| crystal | space group | theory | result |
|---|---|---|---|
| Sc<sub>4</sub>Ni<sub>3</sub>In | C2/m | HSE06 hybrid DFT | cell volume (16 atoms) 278.2 Å³; volume per atom 17.39 Å³ |
| WPd<sub>2</sub>Au<sub>2</sub> | Cm | DFT (PBEsol) | cell volume (10 atoms) 154.6 Å³ |
| PtGeAs | P2<sub>1</sub>3 | r2SCAN meta-GGA | cell volume 220.4 Å³; number of formula units Z 4; volume per atom 18.37 Å³ |
| PmP<sub>3</sub>O<sub>9</sub> | Cc | r2SCAN meta-GGA | cell volume 805.0 Å³; number of formula units Z 4; volume per atom 15.48 Å³ |